Computed values

At the r²SCAN+rVV10 level, CrBr2F2 (Cmmm) shows a total spin moment of 0.00 μB per formula unit.
At the r2SCAN level, AgAuHF6 (P1) shows a total spin moment of 0.00 μB per formula unit.
At the r2SCAN level, YSe2 (yttrium diselenide) (C2/m) shows a total spin moment of 0.00 μB per formula unit.
According to r²SCAN+rVV10, CsLiCl2 (P4/nmm) has a total spin moment of 0.00 μB per formula unit.
At the HSEsol level, SrY2O4 (R3m) shows a total spin moment of 0.00 μB per formula unit.
At the r2SCAN level, CaTiNb2N5 (P21/m) shows a total spin moment of 0.00 μB per formula unit.
According to r2SCAN, Ti3Ni4Sb4 (I-42m) has a total spin moment of 0.00 μB per formula unit.
According to r2SCAN, Re3Pd (P63/mmc) has a total spin moment of 0.00 μB per formula unit.
According to PBE+U, KCrVO4 (Pmmn) has a total spin moment of 0.00 μB per formula unit.
At the r2SCAN level, Y3Al2B3O12 (Ia-3d) shows a total spin moment of 0.00 μB per formula unit.
According to r2SCAN, YMnC2 (Pnma) has a total spin moment of 0.00 μB per formula unit.
At the r2SCAN level, Os3Al2 (I4/mmm) shows a total spin moment of 0.00 μB per formula unit.
At the r²SCAN+rVV10 level, Ca4Se3 (Pm-3m) shows a total spin moment of 0.00 μB per formula unit.
According to r2SCAN, LiBa2NiN2 (Pmmm) has a total spin moment of 0.00 μB per formula unit.
At the r2SCAN level, CaNiP2O7 (P-1) (remark: other calculations of this phase find no net moment) shows a total spin moment of 2.00 μB per formula unit.
At the r2SCAN level, Pt2TiGa (I4/mmm) shows a total spin moment of 0.85 μB per formula unit.
At the r2SCAN level, MgAg5Al2 (Fmm2) shows a total spin moment of 0.00 μB per formula unit.
At the PBE level, V3HO3 (Pm-3m) shows a total spin moment of 0.00 μB per formula unit.
At the r2SCAN level, Y2Au (Pnma) shows a total spin moment of 0.00 μB per formula unit.
According to r²SCAN+rVV10, Heusler TiCo2Sn (Fm-3m) has a total spin moment of 2.00 μB per formula unit.
At the r²SCAN+rVV10 level, PdGeS (Pmn21) shows a total spin moment of 0.00 μB per formula unit.
According to r2SCAN, PbAl2O4 (Amm2) has a total spin moment of 0.00 μB per formula unit.
At the r²SCAN+rVV10 level, K2Ni2Te2F (I4/mmm) (remark: the magnetic order is undecided) shows a total spin moment of 0.00 μB per formula unit.
According to r²SCAN+SOC, Ba2CrNbS4O2 (I4/mmm) (remark: not the ground state) has a total spin moment of 3.00 μB per formula unit.
According to HSEsol, Ag31Au(SO4)8Te8 (R3) has a total spin moment of 0.00 μB per formula unit.
At the WC level, MnCoPdNi (Pmm2) (remark: another spin order may be lower) shows a total spin moment of 6.13 μB per formula unit.
At the r²SCAN+rVV10 level, TlInBr2 (Fm-3m) shows a total spin moment of 0.00 μB per formula unit.
At the r2SCAN level, Sr3Rh4Zn2 (C2/m) shows a total spin moment of 0.4 μB per formula unit.
According to HSE06+D3, Hf2Se3S3 (Pm) has a total spin moment of 0.00 μB per formula unit.
According to r2SCAN, CaRuB2 (Pnma) has a total spin moment of 0.00 μB per formula unit.
According to r2SCAN, K3Mo2NF6 (I4/mmm) has a total spin moment of 0.00 μB per formula unit.
At the r²SCAN+rVV10 level, Ca3CdO4 (Cmmm) shows a total spin moment of 0.00 μB per formula unit.